First-principles data

compound & symmetry & case & method & remark & result \\
\hline
TlAg2F6 & P21/c & - & DFT (r2SCAN) & - & net spin moment 0.11 μB/atom \\
GaRuZn & Cmcm, orthorhombic & - & MACE-MPA-0 (machine-learned potential) & - & lowest q = 0 optical phonon frequency ν_opt (minus sign if imaginary) 39.64 cm⁻¹ \\
Zr10Ga6N & P-31m & - & DFT (r2SCAN) & - & DOS at E_F 0.87 per eV per atom \\
FeCaTeO6 & P312, trigonal & - & r2SCAN+U & Force constants that were fitted to randomly displaced supercells do give a clearly imaginary mode, which these waves may have missed & centroid of the Ca-projected phonon DOS 194 cm⁻¹; centroid of the Fe-projected phonon DOS 302 cm⁻¹; centroid of the Te-projected phonon DOS 240 cm⁻¹; centroid of the O-projected phonon DOS 448 cm⁻¹ \\
In2CuAgTe4 & I-42m, tetragonal & (001) in-plane biaxial strain of +2% & DFT (r2SCAN) & - & lowest q = 0 optical phonon frequency ν_opt (minus sign if imaginary) 38.16 cm⁻¹ \\
AlRu2LaC & Cmcm, orthorhombic & - & DFT (r2SCAN) & - & modulus of rigidity (G) 55.2 GPa; Young's modulus of elasticity 147 GPa; Poisson's ratio 0.33; theoretical density 7.52 g/cm³; K 145 GPa; universal anisotropy index A^U 0.43 \\
In5LaBa4 & P4/mmm, tetragonal & - & DFT (r2SCAN) & - & volume 37.2 Å3/atom \\
ScY3S6(1 0 0) surface & Pnnm, orthorhombic & - & DFT (r2SCAN) & may be polar & surface energy 0.79 J/m² \\